First-principles data

At the phonons alone in PBEsol, with the spins held in order, at 300 K level, L12 FeNi3 (Pm-3m) shows a phonon-limited mean free path of electrons at 300 K of 66.3 nm and a phonon-limited resistivity at 300 K of 2.05 μΩ cm.